At the r2SCAN level, CaLa2YRu in P4/mmm, No. 123 shows an energy above hull of 62 meV/atom, a cohesive energy of 4.24 eV/atom, a states at Fermi level of 0.95 per eV per atom, an unenhanced Sommerfeld coefficient of 11.25 mJ/(mol K²) and a density of 4.83 g/cm³.
According to r2SCAN+U+rVV10, NaAgCrBr6 in P312, No. 149 has an energy above hull of 63 meV/atom, a states at Fermi level of 0.56 per eV per atom, an unenhanced Sommerfeld coefficient of 11.79 mJ/(mol K²) and a density of 4.49 g/cm³.
At the r2SCAN level, EuCo2Ga8 in Pbam, No. 55 shows an energy above hull of 0.0 meV/atom, a cohesive energy of 3.46 eV/atom, a states at Fermi level of 0.21 per eV per atom, an unenhanced Sommerfeld coefficient of 5.4 mJ/(mol K²) and a density of 7.85 g/cm³.
According to r2SCAN, Sc3Mg5 in Cmmm has an energy above hull of 2 meV/atom, a cohesive energy of 2.61 eV/atom, a states at Fermi level of 0.76 per eV per atom, an unenhanced Sommerfeld coefficient of 14.40 mJ/(mol K²) and a density of 2.31 g/cm³.